DFT results

Task: estimate the G0W0@r2SCAN, with spin-orbit coupling where it matters, at 300 K result for ZnLaPO (#129) (start: r²SCAN, carriers: electrons).
Answer: density-of-states mass of the electrons by G0W0 0.31 mₑ